DFT results

Formula  Space group  System  Theory  Work function φ [eV]
rhombohedral BaCuZn2  R-3m  (11-20) surface plane, thickness t = 8.5 Å  HSE06  2.80
orthorhombic NdAu3In3  Pmmn  (012) surface plane  r2SCAN  4.26